DFT results

tetragonal TiAl$_{3}$(112)/trigonal GeO$_{2}$(10$\bar{1}$0) interface; r2SCAN+rVV10 with HSE06 band edges (remark: this method failed a lab check: a barrier's change between two metals on one substrate); electron barrier 1.37 eV; hole barrier 4.06 eV
hexagonal Sc$_{5}$Si$_{3}$(10$\bar{1}$0)/orthorhombic InGaN$_{2}$(100) [wurtzite (11-20)] interface; r2SCAN+rVV10 with HSE06 band edges (remark: this method failed a lab check: a barrier's change between two metals on one substrate); electron barrier -0.0751 eV; hole barrier 1.67 eV